DFT results

We ran r2SCAN meta-GGA on GeTaN3 in C2/m and found that its unit-cell volume (Z = 8) is 504.0 Å³ and its volume per atom is 12.60 Å³.
When PdSe2 in Pa-3 is calculated with PET-MAD-S 1.6 (machine-learned potential), the cell volume V (Z = 4) is 245.8 Å³.